r2SCAN meta-GGA predicts that Au3Zn7 [C2/m] has a shear modulus μ of 26.2 GPa, an elastic modulus (E) of 73.2 GPa, a Poisson's ratio σ of 0.40, a mass per unit volume of 11.6 g cm⁻³, a bulk modulus of elasticity of 116 GPa and an elastic anisotropy (universal index) of 0.94.

r2SCAN meta-GGA gives Gd2W4O15 [P21/c] a shear modulus μ of 28 GPa and an elastic modulus (E) of 71 GPa.

r2SCAN meta-GGA gives Ca5Zr3F22 [P21212] a shear modulus μ of 41.4 GPa, an elastic modulus (E) of 108 GPa, a Poisson's ratio σ of 0.30, a mass per unit volume of 4.06 g cm⁻³, a bulk modulus of elasticity of 90.5 GPa and an elastic anisotropy (universal index) of 0.52.

r2SCAN meta-GGA gives V3Zn [Cmmm] a shear modulus μ of 47.4 GPa, an elastic modulus (E) of 126 GPa, a Poisson's ratio σ of 0.33 and a mass per unit volume of 6.77 g cm⁻³.

r2SCAN meta-GGA predicts that CuGa2GeO6 [P1] has a shear modulus μ of 78.7 GPa, an elastic modulus (E) of 208 GPa, a Poisson's ratio σ of 0.32, a mass per unit volume of 6.34 g cm⁻³, a bulk modulus of elasticity of 184 GPa and an elastic anisotropy (universal index) of 1.2.

r2SCAN meta-GGA gives Sc4Hf2C4NBr [P-3m1] a shear modulus μ of 102 GPa and an elastic modulus (E) of 248 GPa.

r2SCAN meta-GGA gives Ba4PtCu3 [Amm2] a shear modulus μ of 11 GPa and an elastic modulus (E) of 27 GPa.

r2SCAN meta-GGA predicts that Pt3Au2 [R-3m] has a shear modulus μ of 43.0 GPa, an elastic modulus (E) of 121 GPa, a Poisson's ratio σ of 0.41, a mass per unit volume of 20.2 g cm⁻³, a bulk modulus of elasticity of 220 GPa and an elastic anisotropy (universal index) of 1.6.

r2SCAN meta-GGA predicts that BaCu2Ga [R-3m] has a shear modulus μ of 23 GPa and an elastic modulus (E) of 60 GPa.

r2SCAN meta-GGA gives V3SnC [Pm-3m] a shear modulus μ of 86 GPa and an elastic modulus (E) of 217 GPa.

r²SCAN+U predicts that sarcopside Fe3(PO4)2 [P21/c] has a shear modulus μ of 43.2 GPa, an elastic modulus (E) of 113 GPa, a Poisson's ratio σ of 0.31, a mass per unit volume of 3.91 g cm⁻³, a bulk modulus of elasticity of 94.3 GPa and an elastic anisotropy (universal index) of 0.63. When it is measured, the density is 3.94 g/cm³ (sarcopside, calculated from X-ray cell).

r2SCAN meta-GGA gives Ni3GaB [P63/mmc] a shear modulus μ of 69.7 GPa, an elastic modulus (E) of 188 GPa, a Poisson's ratio σ of 0.35, a mass per unit volume of 8.23 g cm⁻³, a bulk modulus of elasticity of 202 GPa and an elastic anisotropy (universal index) of 0.94.

r2SCAN meta-GGA predicts that HfNbC2 [R-3m] has a shear modulus μ of 208 GPa and an elastic modulus (E) of 501 GPa.

r2SCAN meta-GGA gives V7Ga3 [C2/m] a shear modulus μ of 73.9 GPa, an elastic modulus (E) of 189 GPa, a Poisson's ratio σ of 0.28, a mass per unit volume of 6.72 g cm⁻³, a bulk modulus of elasticity of 141 GPa and an elastic anisotropy (universal index) of 1.3.

r2SCAN meta-GGA gives Nb2Mn3Al [P63/mmc] a shear modulus μ of 104 GPa, an elastic modulus (E) of 239 GPa, a Poisson's ratio σ of 0.15, a mass per unit volume of 7.07 g cm⁻³, a bulk modulus of elasticity of 113 GPa and an elastic anisotropy (universal index) of 0.01.

r²SCAN+rVV10 gives CsIr2As2 [I4/mmm] a shear modulus μ of 44 GPa and an elastic modulus (E) of 108 GPa.